According to DFT-HSE06, a-AsSbSe (atomic ratio As:Sb:Se = 39:7:54) (remark: a learned potential made the glass) has a calculated electronic band gap ignoring tail states of 2.094 eV.

At the DFT-HSE06 level, a-GeAsTeS (atomic ratio Ge:As:Te:S = 14:10:29.6:46.4) (remark: a learned potential made the glass) shows a calculated electronic band gap ignoring tail states of 1.972 eV.

At the DFT-HSE06 level, a-GaGeSbTeSe (atomic ratio Ga:Ge:Sb:Te:Se = 8:24:10:13.3:44.7) (remark: a learned potential made the glass) shows a calculated electronic band gap ignoring tail states of 1.82 eV.

At the DFT-HSE06 level, a-GeSiTe (atomic ratio Ge:Si:Te = 10:11:79) (remark: a learned potential made the glass) shows a calculated electronic band gap ignoring tail states of 1.347 eV.